crystal & symmetry & functional & result \\
\hline
ZnMnO$_{2}$ & #12 & LDA+U & net magnetic moment 0.00 μB per formula unit \\
Ba$_{12}$Ni$_{2}$Sn$_{3}$ & #139 & r²SCAN & net magnetic moment 0.00 μB per formula unit \\
Mg$_{24}$ScAl$_{15}$N$_{32}$ & #1 & r²SCANh & total magnetic moment 0.00 μB/formula unit \\
Ti$_{5}$C$_{3}$As$_{2}$ & #166 & r²SCAN & total magnetic moment 0.00 μB per formula unit \\